First-principles data

crystal, symmetry, system, method, remark, result
FeAuAl2, P4/mmm, -, r²SCAN, -, colour CIELAB (L*) 76; colour CIELAB (a*) 4; colour CIELAB (b*) 1; colour CIELAB (C*) 5
Nb4 P5 Si3, #111, "(001) surface, slab: large", the study of adsorption in BEEF-vdW (on RPBE's structures), -, spread of the adsorption energy of H over BEEF-vdW's ensemble 0.06 eV
Au3 La1 Ni2 Sb4, #8, -, r2SCAN+rVV10, -, volume 21 Å³/atom
Si5 Y3, #43, -, r²SCAN, -, electron phonon coupling lambda 0.47; three lowest branches share of lambda 11 %; superconducting temperature 1.2 K; superconducting temperature anisotropic 1.3 K; superconducting temperature by McMillan's formula 1.4 K; superconducting temperature by Allen and Dynes formula 1.4 K
I7 Te1 Y3, #156, -, r2SCAN+rVV10, -, nearest neighbours (Y–Te) 2.97 Å; nearest neighbours (Y–I) 3.03 Å
Ga2 O5 Ru1, #10, -, r²SCAN, -, calculated band gap 0.2 eV
Al1 As1 Ga2 N2, #44, -, HSE06, doubtful: it includes the strain energy of another functional's geometry, formation energy -0.5 eV/atom
Ag2 La1 Zn5, #71, -, r²SCAN, -, unscreened plasma energy of free electrons 5.66 eV; least unscreened plasma energy over polarisations 4.55 eV; lowest plasmon 11.62 eV; plasmonic quality −ε1/ε2 at 633 nm 0.91; sunlight absorbed by an opaque piece 28 %; daylight through a 10 nm film 27 %
MgB2C2, Cmce, "Sm on Mg's site, site 8f at 0 0.22 0.49", r2SCAN with HSE06 band edges, -, zero phonon line (hole capture at charge 0) 1.38 eV; relaxation energy (hole capture at charge 0) 0.17 eV; mean phonon energy (hole capture at charge 0) 79 meV; lower bound on the Huang Rhys factor (hole capture at charge 0) 2.1; classical barrier to nonradiative capture (hole capture at charge 0) 2.20 eV; emission peak if radiative (hole capture at charge 0) 1.21 eV
Al4 Ga1 Pt1, #123, on the lattice of PtAl4Si, r²SCAN, -, density of states within about 0.2 eV of the Fermi level 0.265 states/eV per atom
RhSbO4, Imma, -, HSE06, -, calculated least direct gap 3.50 eV; calculated band gap with spin-orbit coupling 3.30 eV; calculated least direct gap with spin-orbit coupling 3.49 eV
Sr3Ca2Rh2, C2/m, -, r²SCAN, -, elastic constant (C11) 36.8 GPa; elastic constant (C12) 21.9 GPa; elastic constant (C13) 13.4 GPa; elastic constant (C22) 55.9 GPa; elastic constant (C23) 17.9 GPa; elastic constant (C33) 46.6 GPa